Co1 Ga2 I1 O8 (Cmmm) was studied in r2SCAN, where its CBM effective mass equals 0.52 mₑ. Within r2SCAN, Mo2 O8 Pb1 Tl2 (R-3m) is found to have a CBM effective mass of 1.90 mₑ. C₇H₄N₂O₂ (P2₁2₁2₁) was studied in r²SCAN+rVV10, where its CBM effective mass equals 3.50 mₑ. K1 Li1 S1 (P4/nmm) was studied in LDA, where its CBM effective mass equals 0.34 mₑ. Within r2SCAN, YSi2NbO8 (I-4m2) (remark: doubtful) is found to have a CBM effective mass of 2.42 mₑ. Ho1 Pa1 Se4 (C2/m) was studied in r²SCAN+rVV10, where its CBM effective mass equals 6.40 mₑ. Cu3 F12 K4 Na1 (Im-3m) was studied in r2SCAN, where its CBM effective mass equals 0.47 mₑ. Rb2Ca2SbBi (P4mm) was studied in AK13 (remark: doubtful), where its CBM effective mass equals 2.36 mₑ.